Calculated properties

compound & space group & functional & result \\
\hline
MnSbS$_{2}$Cl & Pnma & r²SCAN+rVV10 & cell volume 457.4 Å³; number of formula units Z 4; volume per atom 22.87 Å³ \\
Hf$_{2}$Pt$_{4}$Zn$_{3}$ & C2/m & r²SCAN & cell volume (Z = 2) 283.7 Å³ \\
NiCuIn & F$\bar{4}$3m & PET-OMat-S (machine-learned potential) & cell volume (12 atoms) 201.9 Å³ \\
LaC & I4/mmm & GGA-PBEsol & cell volume (4 atoms) 77.68 Å³ \\
SnSiGe2 & R3m & PET-MAD-S 1.6 (machine-learned potential) & cell volume (hexagonal axes) 300.1 Å³; number of formula units Z 3 \\
PtCo$_{3}$Si$_{4}$ & Pm & GGA-PBE & cell volume 101.1 Å³; number of atoms in the cell 8 \\
In$_{3}$SbS$_{6}$ & P2$_{1}$/m & r²SCAN+rVV10 & cell volume 459.4 Å³; number of formula units Z 2; volume per atom 22.97 Å³ \\
BaCa3Zr4O12 & Im-3 & r²SCAN & cell volume (40 atoms) 539.6 Å³ \\
Sc$_{2}$InN$_{3}$ & Immm & GGA-PBE & cell volume (12 atoms) 144.6 Å³ \\
RhCu3Ag & Cm & r²SCAN & cell volume 131.6 Å³; number of atoms in the cell 10; volume per atom 13.16 Å³ \\
BaSr$_{3}$O$_{3}$ & R3m & LAK & cell volume (hexagonal axes, Z = 3) 597.1 Å³ \\
Ga$_{4}$CO$_{4}$ & I$\bar{4}$ & r²SCAN & cell volume (18 atoms) 232.3 Å³ \\